Calculated properties

Co$_{3}$Cu$_{2}$Pt (space group No. 164)
functional: r2SCAN meta-GGA
unit cell volume (48 atoms): 570.2 Å³

TaGa3 (space group I4/mmm)
functional: DFT (PBEsol)
unit cell volume (8 atoms): 123.2 Å³
volume per atom: 15.40 Å³

Ba$_{2}$NiO$_{6}$V (space group No. 123)
functional: DFT-LDA
remark: doubtful
unit cell volume: 115.3 Å³
number of formula units Z: 1

Cu$_{2}$O$_{2}$Pb (space group No. 15)
functional: DFT (PBEsol)
unit cell volume: 292.8 Å³
number of formula units Z: 4